First-principles data

- Ba4Mg3Al in P4/mmm: r²SCAN electrons per atom (filled shells, Ba 5p) 6.0, band centre from the Fermi level (filled shells, Ba 5p) -14.15 eV, electrons per atom (filled shells, Al 3p) 2.8, band centre from the Fermi level (filled shells, Al 3p) -0.88 eV